SrLa3Mg4 (space group I4/mmm) by PET-OMat-S (machine-learned potential) -> cell volume V (32 atoms) 1037 Å³
Cd2Li2PSb (space group R3m) by AM05 -> cell volume V (hexagonal axes) 387.7 Å³, number of atoms in the cell 18, volume per atom 21.54 Å³
Hf2In3Rh2Sc (space group Ama2) by PET-OMat-S (machine-learned potential) -> cell volume V (Z = 4) 638.8 Å³, volume per atom 19.96 Å³
FeHO4V (space group Pmn2_1) by r2SCAN+U -> cell volume V 136.9 Å³, number of atoms in the cell 14, volume per atom 9.780 Å³
Al4As2PSb (space group Amm2) by DFT (PBEsol) -> cell volume V 379.3 Å³, number of atoms in the cell 16
CuNiYZn (space group R3m) by DFT (PBEsol) -> cell volume V (hexagonal axes) 197.2 Å³, number of atoms in the cell 12
LaSn (space group Pm-3m) by HSEsol+SOC -> cell volume V 60.09 Å³, number of atoms in the cell 2
AgCuF6 (space group R-3) by DFT-LDA -> cell volume V (hexagonal axes) 289.3 Å³, number of atoms in the cell 24, volume per atom 12.05 Å³
Cs4RbCuO2S (space group P4/mmm) by mBEEF -> cell volume V 321.2 Å³, number of formula units Z 1
zircon-type LuVO4 (space group I41/amd) by r2SCAN+rVV10 -> cell volume V 303.1 Å³, number of atoms in the cell 24
AgScSe2 (space group R-3m) by DFT (PBEsol) -> cell volume V (hexagonal axes, 12 atoms) 305.8 Å³
NbSb2Sn2Zr (space group P4mm) by DFT (r2SCAN) -> cell volume V 137.8 Å³, number of formula units Z 1
rock salt rubidium bromide (space group Fm-3m) by AM05 -> cell volume V 339.2 Å³, number of atoms in the cell 8, volume per atom 42.40 Å³
CuFeIr4Se8 (space group F-43m) by DFT (PBE) (remark: not the ground state) -> cell volume V 1142 Å³, number of formula units Z 4
beryllium chloride (space group P-3m1) by PBEsol+D3(BJ) -> cell volume V 48.62 Å³, number of atoms in the cell 3
BaO6V4 (space group P4/mmm) by MACE-MPA-0 (machine-learned potential) -> cell volume V 140.1 Å³, number of atoms in the cell 11, volume per atom 12.74 Å³